Crystal & Symmetry & Functional & Result \\
\hline
C2Hf3N3Zr2 & R3m, No. 160 & PW91 & volume of the conventional unit cell (hexagonal axes) 369.5 Å³; number of atoms in the cell 30 \\
ZnSnN2 (zinc tin nitride) & R3m, No. 160 & PBE & volume of the conventional unit cell (hexagonal axes, Z = 3) 167.7 Å³ \\
CoMo3 & Immm, No. 71 & HISS & volume of the conventional unit cell 116.9 Å³; number of formula units Z 2; volume per atom 14.61 Å³ \\
O2SbY2 & I4/mmm, No. 139 & HSE06 & volume of the conventional unit cell (10 atoms) 195.4 Å³ \\
CuF7FeRb & I4mm, No. 107 & r2SCAN & volume of the conventional unit cell (20 atoms) 316.0 Å³; volume per atom 15.80 Å³ \\
Pb2SeTe & I4_1/amd, No. 141 & r2SCAN+rVV10 & volume of the conventional unit cell 506.4 Å³; number of formula units Z 4 \\
AcBi2KNa2Se6 & C2/m, No. 12 & r2SCAN+rVV10 & volume of the conventional unit cell (Z = 2) 695.3 Å³; volume per atom 28.97 Å³ \\
LaPt2SrZn2 & P-3m1, No. 164 & HSE06 & volume of the conventional unit cell 140.9 Å³; number of atoms in the cell 6 \\